Calculated properties

| Formula | Symmetry | Functional | Remark | Total magnetic moment per formula unit [μB] |
|---|---|---|---|---|
| Fe2CoGa | Fm-3m | DFT-PBEsol | - | 5.64 |
| Lu2H3Br2 | R-3m | r2SCAN+rVV10 | - | 0.00 |
| MnPtZn4 | Cmmm | DFT-r2SCAN | - | 0.00 |
| BaMnAs | P4/nmm | rVV10+SOC | other calculations of this phase find no net moment | 1.87 |
| NbVCo | Imma | DFT-PBEsol | - | 0.00 |
| GeSe | Pbam | optB86b-vdW | - | 0.00 |
| Rb4Sn3I12 | R-3 | r2SCAN+rVV10 | - | 0.00 |
| P2-NaCoO2 | P63/mmc | r2SCAN+U | - | 0.00 |
| CrNF | Cmmm | DFT-PBEsol | another spin order may be lower | 2.00 |
| Ba2Cu3Ag14 | R-3m | DFT-r2SCAN | - | 0.00 |
| RhCo | R-3m | DFT-PBEsol | doubtful; another spin order may be lower | 2.04 |
| LaCu4Si2 | Cmmm | DFT-r2SCAN | - | 0.00 |